compound  symmetry  system  method  remark  result  expt.
Ca2YbSb2  P-3m1  -  r2SCAN+rVV10  -  mean Bader effective charge Q$_{B}$ of Ca 1.37 e; mean Bader effective charge Q$_{B}$ of Yb 1.36 e; mean Bader effective charge Q$_{B}$ of Sb -2.05 e  -
Mn$_{2}$Rh  Cmcm  -  r2SCAN  -  electronic DOS at the Fermi energy 0.45 per eV per atom  -
EuOF  R-3m  -  r2SCAN  -  elastic stiffness constant C$_{11}$ 208 GPa; elastic stiffness constant C$_{12}$ 89.6 GPa; elastic stiffness constant C$_{13}$ 92.6 GPa; elastic stiffness constant C$_{33}$ 198 GPa; elastic stiffness constant C$_{44}$ 71.3 GPa; elastic stiffness constant C$_{14}$ 14.6 GPa  -
Sr$_{2}$Ni$_{15}$Zn$_{2}$  R$\bar{3}$m  -  r2SCAN  -  magnetic moment per atom 0.4 μB per atom  -
tetragonal Ta$_{2}$B(101) on hexagonal Si$_{3}$N$_{4}$(10$\bar{1}$0)  -  -  r2SCAN+rVV10  this method failed a lab check: work of separation  work of separation 3.47 J/m²  -
SrMn$_{2}$(PO$_{4}$)$_{2}$  R$\bar{3}$  -  r2SCAN+U shifted to the HSE06 gap  -  n(E ⊥ c) at 589 nm 1.76; index of refraction along c at a wavelength of 589 nm 1.75  -
rhombohedral BiAlO$_{3}$  R3c  +2.25% shear strain between [1-100] and [11-20]  PBEsol  -  softest optical mode frequency at q = 0 (negative if unstable) 79.72 1/cm; direction-averaged optical dielectric constant 6.210; mean long-wavelength refractive index 2.492  -
La$_{6}$OsCl$_{10}$  P$\bar{1}$  -  r2SCAN+rVV10  -  energy above hull (E$_{hull}$) 29 meV/atom; E$_{coh}$ 5.08 eV per atom; calculated density 4.59 g/cm3; formation energy with SOC -2.309 eV per atom  -
Cmcm NiB(010) on Cm ScAl3N4(010) [wurtzite (11-20)]  -  -  r2SCAN+rVV10 with HSE06 band edges  this method failed a lab check: a barrier's change between two metals on one substrate  electron Schottky barrier 2.56 eV; hole Schottky barrier 2.48 eV  -
Fe7Ni5  Cmmm  -  r2SCAN  -  electronic DOS at the Fermi energy 0.69 per eV per atom  -
indium(III) nitride (InN)  -  -1.5% biaxial strain in the (10-10) plane  PBE0  -  theoretical E$_{g}$^dir 1.300 eV  unstrained InN (wurtzite, P63mc): band gap 0.69 eV (298 K)
Pm-3m YMg(100) on I-42d CaGeN2(001)  -  -  r2SCAN+rVV10  -  closest atomic contact across the interface 2.21 Å; potential step due to the interface dipole 0.301 eV  -
BaMnNiAs$_{2}$  I$\bar{4}$m2  -  r2SCAN  -  shear elastic modulus 30.5 GPa; tensile modulus 77.9 GPa; lateral contraction ratio ν 0.28; calculated density 6.21 g/cm3; bulk modulus 58.2 GPa; A$_{U}$ 0.46  -
KC$_{3}$O$_{4}$N$_{5}$  P2$_{1}$/c  -  r2SCAN  -  DOS effective mass m$_{d}$* of the conduction band 6.3 m_e; effective density of states in the conduction band at room temperature 4e+20 cm^-3; energy separation between the two lowest conduction bands 0.00 eV; hole eff. mass 34 m_e; density of states effective mass of holes 21 m_e; valence band effective density of states N$_{v}$ at room temperature 2.4e+21 cm^-3  -
Ba2LaSnS5  Cmc21  -  r2SCAN+rVV10  -  normalized first moment of the occupied Sn 5s projected density of states about E$_{F}$ -7.62 eV; occupation n_5p per Sn atom 1.9; occupation n_3p per S atom 4.9; normalized first moment of the occupied S 3p projected density of states about E$_{F}$ -3.35 eV  -
Nb3W2Si3C  P63/mcm  (11-20) surface  RPBE  -  RPBE adsorption energy of CO -1.37 eV  -
Zr4RhPd3  Pm  -  r2SCAN  -  bulk modulus B 147 GPa  -
BaAgCuZn  R3m  -  SevenNet-l3i5 (machine-learned potential)  -  softest optical mode frequency at q = 0 (negative if unstable) 52.68 1/cm  -
Nb$_{5}$Te$_{4}$(101)  I4/m  13.7 Å film  r2SCAN+SOC  -  density of electronic states g(E) within roughly 0.2 eV on either side of the Fermi level 0.542 states/eV per atom  -
Y$_{5}$Pd$_{2}$Ga$_{4}$  Pbam  -  r2SCAN  -  occupation n_4p per Ga atom 2.3; normalized first moment of the occupied Ga 4p projected density of states about E$_{F}$ -1.99 eV  -
C$_{12}$H$_{16}$N$_{2}$O$_{2}$S  P$\bar{1}$  -  HSE06  -  theoretical direct gap E$_{g}$^dir 4.82 eV; theoretical band gap with SOC 4.75 eV  -
Mn$_{2}$Pt$_{4}$Cu$_{3}$  C2/m  -  r2SCAN  -  occupation n_3d per Mn atom 5.5; normalized first moment of the occupied Mn 3d projected density of states about E$_{F}$ -3.04 eV; occupation n_5d per Pt atom 9.1; normalized first moment of the occupied Pt 5d projected density of states about E$_{F}$ -3.41 eV; occupation n_3d per Cu atom 9.8; normalized first moment of the occupied Cu 3d projected density of states about E$_{F}$ -2.63 eV  -
orthorhombic Ru$_{4}$Si$_{3}$(001) on trigonal Pr$_{2}$O$_{2}$S(01$\bar{1}$1)  -  -  r2SCAN+rVV10  this method failed a lab check: work of separation  work of separation 1.28 J/m²  -
TiMnCu$_{4}$In$_{2}$  P4/mmm  Mo replacing Ti, 1 in 4  MACE-MPA-0 (machine-learned potential)  -  substitutional energy 1.7 eV  -